| Compound | Space group | System | Functional | Maximum PF/τ at room temperature [×10¹⁰ W/(m K² s)] | Maximum PF/τ at 600 K [×10¹⁰ W/(m K² s)] | Maximum PF/τ at 900 K [×10¹⁰ W/(m K² s)] |
|---|---|---|---|---|---|---|
| Au2P3 | C2/m | holes | HSE06 + SOC | 7.7 | 21 | 33 |